Formula & Space group & Case & measured & Functional & Remark & Result \\
\hline
Sc3MgN & Cm & - & - & DFT (r2SCAN) & - & nearest-neighbour bond length d(Sc–N) 2.21 angstrom; d_NN(Sc–Sc) 3.06 angstrom; nearest-neighbour bond length d(Sc–Mg) 3.19 angstrom \\
HfGaSi & Cmcm & - & - & DFT (r2SCAN) & - & reflectance trough wavelength 650 nm; R_min at the reflectivity dip 45 % \\
SrZrO3 & Pnma & - & - & GLLB-SC & - & electron effective mass 0.79 m0 \\
FeGa & R-3m & evaluated at temperature T = 300 K & - & DFT (r2SCAN) & metallic, and in good metals electrons carry most of the heat; the lattice part leaves out scattering by electrons, so may be too high & phonon thermal conductivity 2.5 W m⁻¹ K⁻¹; phonon thermal conductivity of the isotopically pure crystal 2.5 W m⁻¹ K⁻¹; κ_lat (grain size 100 nm) 2.0 W m⁻¹ K⁻¹; phonon thermal diffusivity 0.86 mm²/s; C_V per unit volume 2.92 MJ/(m³ K); heat-capacity-weighted anharmonic linewidth-to-frequency ratio in percent 2.0 \\
V3Cu4 & P6/mmm & - & - & PET-MAD-S 1.6 (machine-learned potential) & - & second-order elastic constant C11 183.5 GPa; second-order elastic constant C12 130.2 GPa; second-order elastic constant C13 62.11 GPa; second-order elastic constant C33 231.2 GPa; second-order elastic constant C44 -7.38 GPa \\
BiSbTe3 & R3m & - & - & HSE06+SOC & - & Seebeck coefficient α at 300 K without doping 16 μV/K; Seebeck coefficient α at 600 K without doping 19 μV/K; Seebeck coefficient α at 900 K without doping 16 μV/K \\
2H-SiC & P63mc & carbon vacancy (VC), optimal growth conditions for forming the defect & - & r²SCAN with HSE06 band edges & - & formation energy (E_F = E_g/2) 4.16 eV \\
NaCuPO4 & P212121 & - & - & r²SCAN+U & - & ΔE_f -2.06 eV/atom \\
Ti12InSn3 & Pmmm & - & - & DFT (r2SCAN) & - & absolute local spin moment on Ti including SOC 0.82 μB; total spin moment M_spin with spin–orbit coupling (SOC) 13.91 μB per formula unit \\
NaPSe3(110) slab & C2/m & 12.0 Å slab & - & DFT (r2SCAN) & - & surface energy γ 0.13 J/m² \\
ScNi on AlP(110) & - & - & - & DFT (r2SCAN) & - & interfacial energy -0.54 J/m² \\
AgMg2InS4 & I-42m & indium vacancy (VIn) & - & r²SCAN with HSE06 band edges & further charges may be stable & zero-phonon transition energy for electron capture by the q = +1 defect 1.51 eV; classical nonradiative multiphonon (NMP) barrier for electron capture in charge state +1 0.01 eV \\
CrCo2In & Fm-3m & - & saturation moment per atom = 0.295 μB (at 4.2 or 5 K) & r²SCAN+rVV10 & - & magnetic moment 0.86 Bohr magnetons per atom \\
hexagonal RbNiF3 & P63/mmc & - & - & r²SCAN+U & - & elastic stiffness C11 112 GPa; elastic stiffness C12 42.0 GPa; elastic stiffness C13 45.5 GPa; elastic stiffness C33 127 GPa; elastic stiffness C44 36.6 GPa \\
K4ZnBi2(110) slab & C2221 & outermost layer a half-occupied layer of K, subsurface K & - & r²SCAN+rVV10 & - & surface energy γ 0.30 J/m² \\
Mg2TeSe & Cm & - & - & r²SCAN+rVV10 and r²SCAN & - & Frohlich constant for electrons 0.617; electron-polaron binding energy E_b 24 meV; electron effective mass including polaronic renormalisation 0.23 m0; dimensionless Fröhlich hole–phonon coupling constant 1.50; h⁺ polaron binding energy 60 meV; polaronic hole mass 1.2 m0 \\
PbHfN2O8 & P-3 & - & - & DFT (PBEsol) & doubtful & electron effective mass 4.27 m0 \\
Sb6O13 & Imm2 & - & - & r²SCAN shifted to the HSE06 gap & - & long-wavelength refractive index 1.98; electronic part of the relative permittivity (ε_el) 3.91; n at 589 nm 2.03; static electronic birefringence 0.079; birefringence at 589 nm 0.087; Abbe value 27 \\
La3LuSc2O9 & P3m1 & - & - & MACE-MPA-0 (machine-learned potential) & - & V/N 14.2 A^3/atom \\
YbPtIn4 & Cmcm & - & - & DFT (r2SCAN) & - & resistivity–mean free path product along the worst axis 24.5 ×10⁻¹⁶ Ω m² \\
V2Te9 & C2/c & - & - & r²SCAN+rVV10 & - & elastic stiffness C44 3.9 GPa; elastic stiffness C55 14.2 GPa; elastic stiffness C66 7.8 GPa; elastic stiffness C15 4.2 GPa; elastic stiffness C25 3.1 GPa; elastic stiffness C35 7.5 GPa \\
Fm-3m ThN(100)/R-3 Pd20Te7(11-20) junction & - & - & - & r²SCAN+rVV10 & - & work of separation (WoS) 2.72 J/m²; shortest film–substrate distance 2.18 angstrom; junction contact potential -2.26 eV \\
Y2Pt6Ga & C2/m & - & - & DFT (r2SCAN) & - & V_zz(Y) 3.30 ×10²¹ V/m²; yttrium electric field gradient (EFG) asymmetry parameter 0.09; V_zz(Ga) -8.46 ×10²¹ V/m²; gallium electric field gradient (EFG) asymmetry parameter 0.16; Ga NQCC (absolute value) 35.0 MHz; highest pure quadrupole resonance frequency of gallium 17.6 MHz \\
Ca3La4O9 & R3 & - & - & DFT (r2SCAN) & - & nearest-neighbour bond length d(Ca–O) 2.26 angstrom; nearest-neighbour bond length d(La–O) 2.28 angstrom \\
Cu5In & P-62m & - & - & DFT (r2SCAN) & - & bare plasma frequency ω_pl 8.17 eV; Fermi-surface rms average of v_F 11.0 ×10⁵ m/s; λ × ρ_0 8.45 ×10⁻¹⁶ Ω m²; min. plasma freq. 7.76 eV; highest plasma frequency ω_p in any direction 8.93 eV; ρ × λ (best axis) 7.21 ×10⁻¹⁶ Ω m² \\
LiCuNpTe3 & Pmma & - & - & r²SCAN+rVV10 & - & highest spin moment in any atom-centred sphere 3.35 μB; min E(other magnetic orders) − min E(altermagnetic orders) -2.2 meV per magnetic atom \\
In3AlN4 & Cm & magnesium on the indium site (MgIn), 2a site at (0, 0, 0) & - & r²SCAN with HSE06 band edges & further charges may be stable & trap depth E_c − E_t (0/1−) 1.25 eV \\
YFe3(BO3)4 & P3121 & - & - & hybrid DFT (HSE06) & - & highest Fe on-site moment magnitude within atom-centered spheres 4.08 μB \\
AlBr2 & C2/m & cell parameters taken from GaBr2 & - & HSE06+D3 & - & frequency of the lowest Γ-point optical mode (negative values denote imaginary frequencies) 27.34 cm^-1 \\
In4SnS4 & Pa-3 & - & - & DFT (r2SCAN) & - & ΔE_f -0.66 eV/atom \\
Mo6AlSn & Pm-3 & 119Sn Mössbauer spectroscopy & - & DFT (r2SCAN) & - & Sn Mössbauer shift δ (w.r.t. CaSnO3 or SnO2) 1.30 mm/s; Sn Mössbauer ΔE_Q 0.00 mm/s \\
NbAgZn & Cmme & - & - & DFT (r2SCAN) & - & theoretical density 8.93 g/cm^3; energy relative to the most stable decomposition products 101 meV per atom; cohesive energy E_c 3.60 eV/atom; N(E_F) 0.66 per eV per atom \\